Calculated properties

Within r2SCAN+U, zinc-blende CoO in F-43m is found to have a unit cell volume of 94.88 Å³ and a number of atoms in the cell of 8. Within r2SCAN meta-GGA, β-erbium disilicate is found to have a unit cell volume (Z = 2) of 279.8 Å³.